First-principles data

Crystal & Space group & Theory & Result \\
\hline
LiC$_3$I & No. 147 & r2SCAN+rVV10 & volume of the unit cell 678.0 Å³; number of formula units Z 8 \\
BaSr$_2$S$_3$ & No. 71 & DFT-PBEsol & volume of the unit cell (12 atoms) 357.0 Å³ \\
TiRh$_6$Au$_2$ & No. 71 & PET-OMat-S (machine-learned potential) & volume of the unit cell (Z = 2) 269.4 Å³ \\
ScCuB & No. 63 & DFT-PBEsol & volume of the unit cell 146.5 Å³; number of atoms in the cell 12; volume per atom 12.21 Å³ \\
Sc$_2$Mg$_3$Zn$_2$ & No. 65 & DFT-r2SCAN & volume of the unit cell (Z = 2) 288.3 Å³; volume per atom 20.59 Å³ \\
InAl2GaBAs5 & Cm & DFT-r2SCAN & volume of the unit cell (Z = 2) 435.7 Å³ \\
CaIrRh & No. 74 & DFT-PBEsol & volume of the unit cell 208.2 Å³; number of formula units Z 4; volume per atom 17.35 Å³ \\
Zr$_5$Se$_4$ & No. 87 & SevenNet-l3i5 (machine-learned potential) & volume of the unit cell 410.0 Å³; number of formula units Z 2; volume per atom 22.78 Å³ \\
Pb3Mg2Se5 & R-3m & DFT-PBEsol & volume of the unit cell (hexagonal axes, 30 atoms) 753.1 Å³ \\
BeZn$_3$SeTe$_2$S & No. 25 & r2SCAN+D3(BJ) & volume of the unit cell 182.6 Å³; number of atoms in the cell 8 \\
CsO3Cl & R3m & DFT-PBEsol & volume of the unit cell (hexagonal axes, Z = 3) 289.3 Å³ \\
tungsten semicarbide (W$_2$C) & No. 62 & DFT-r2SCAN & volume of the unit cell (12 atoms) 149.0 Å³ \\